Pd$_{0.746}$Ni$_{0.254}$ [No. 225], randomly substituted solid solution by r2SCAN -> average magnitude of the local Pd spin moment (atomic spheres) 0.30 Bohr magnetons, average magnitude of the local Ni spin moment (atomic spheres) 1.16 Bohr magnetons
NiIr$_{2}$InB [No. 123] by r2SCAN -> Ni 3d partial density of states at the Fermi level per eV per Ni atom 0.57, Ir 5d partial density of states at the Fermi level per eV per Ir atom 0.25, In 5s partial density of states at the Fermi level per eV per In atom 0.008, In 5p partial density of states at the Fermi level per eV per In atom 0.072, B 2p partial density of states at the Fermi level per eV per B atom 0.060
BaPr2CuO5 [P4/mbm] by r2SCAN (remark: 4f levels left out) -> computed bandgap 1.6 eV
Tl6ReCl12 [R-3] by r²SCAN+rVV10 -> Tl local moment -0.05 Bohr magnetons, Re local moment 1.30 Bohr magnetons